First-principles data

crystal	space group	theory	result
CaPd2Ge	Cmcm	r²SCAN	electrons per atom (filled shells, Pd 4d) 9.4; band centre from the Fermi level (filled shells, Pd 4d) -3.14 eV; electrons per atom (filled shells, Ge 4s) 1.5; band centre from the Fermi level (filled shells, Ge 4s) -8.90 eV; electrons per atom (filled shells, Ge 4p) 3.1; band centre from the Fermi level (filled shells, Ge 4p) -3.43 eV
Ga2Ag9Mg	P4/mmm, tetragonal	r²SCAN	electrons per atom (filled shells, Ag 4d) 9.8; band centre from the Fermi level (filled shells, Ag 4d) -5.11 eV; electrons per atom (filled shells, Ga 4s) 1.5; band centre from the Fermi level (filled shells, Ga 4s) -6.36 eV; electrons per atom (filled shells, Ga 4p) 2.6; band centre from the Fermi level (filled shells, Ga 4p) -3.31 eV